## rhombohedral Ti4MoC5 [R-3m, rhombohedral]
DFT (r2SCAN) results
bulk elastic modulus: 282 GPa

## Mg2Ga2Se5 [P-3m1]
r2SCAN+rVV10 results
bulk elastic modulus: 40 GPa

## rhombohedral Sc4Ni2RhZn [R-3m, rhombohedral]
DFT (r2SCAN) results
bulk elastic modulus: 112 GPa

## Ca2Ru2Ga3 [C2/m]
DFT (r2SCAN) results
bulk elastic modulus: 77 GPa

## cubic ScHfRuRh [F-43m, cubic]
DFT (r2SCAN) results
bulk elastic modulus: 179 GPa

## tetragonal BaZnBi2 [I4/mmm, tetragonal]
r2SCAN+rVV10 results
bulk elastic modulus: 39 GPa

## CaGa2As2 [R-3m]
DFT (r2SCAN) results
bulk elastic modulus: 62 GPa

## hexagonal Cr2NiIr3 [P-62m, hexagonal]
DFT (r2SCAN) results
bulk elastic modulus: 254 GPa